CsNdZnTe3 in Cmcm (temp. 300 K) was studied in r²SCAN+rVV10, where its κ-weighted median phonon group velocity for transport along the most conductive direction equals 1.2 km/s and its median relaxation time τ of the heat carriers in the direction of maximum thermal conductivity equals 9.9 ps. Within r²SCAN+D4, Al5Ga3Sb4As4 in Cm is found to have a formation energy of -0.17 eV/atom.